{"compound": "hexagonal C2SSbV4", "space_group": "P-6m2", "method": "DFT (r2SCAN)", "bulk elastic modulus [GPa]": 151}
{"compound": "Ti2CuSn", "space_group": "P4/mmm", "method": "DFT (r2SCAN)", "avg. Bader charge (Ti) [e]": 0.99, "avg. Bader charge (Cu) [e]": -0.94, "avg. Bader charge (Sn) [e]": -1.03}